Computed values

tetragonal WGeSi in I4mm, tetragonal / DFT-PBEsol / ρ × λ (directional average) 43.08 10⁻¹⁶ Ω m² / (ρλ)_ab 48.89 10⁻¹⁶ Ω m² / (ρλ)_c 34.81 10⁻¹⁶ Ω m² / ν (Hill average) 0.186 / polycrystalline longitudinal sound velocity 6.238 km/s / transverse acoustic velocity vT in polycrystalline form 3.874 km/s
hexagonal TiMoN₂ in P-6m2, hexagonal / DFT-PBEsol / ρ × λ (directional average) 10.26 10⁻¹⁶ Ω m² / (ρλ)_ab 9.126 10⁻¹⁶ Ω m² / (ρλ)_c 13.66 10⁻¹⁶ Ω m² / ν (Hill average) 0.280 / polycrystalline longitudinal sound velocity 8.612 km/s / transverse acoustic velocity vT in polycrystalline form 4.761 km/s
WSiC2 in P3m1 / DFT (r2SCAN) / ρ × λ (directional average) 17.46 10⁻¹⁶ Ω m² / (ρλ)_ab 16.68 10⁻¹⁶ Ω m² / (ρλ)_c 19.29 10⁻¹⁶ Ω m² / ν (Hill average) 0.281 / polycrystalline longitudinal sound velocity 6.855 km/s / transverse acoustic velocity vT in polycrystalline form 3.782 km/s
trigonal MoNbCN in P3m1, trigonal / DFT-PBEsol / ρ × λ (directional average) 29.59 10⁻¹⁶ Ω m² / (ρλ)_ab 26.72 10⁻¹⁶ Ω m² / (ρλ)_c 37.70 10⁻¹⁶ Ω m² / ν (Hill average) 0.230 / polycrystalline longitudinal sound velocity 8.758 km/s / transverse acoustic velocity vT in polycrystalline form 5.189 km/s